Cr3 Cu1 Ni12 (#123) by DFT-r2SCAN → unit cell volume 174.6 Å³, number of atoms in the cell 16, volume per atom 10.91 Å³
Fe1 Zn1 (#123) by DFT-r2SCAN → unit cell volume (2 atoms) 25.00 Å³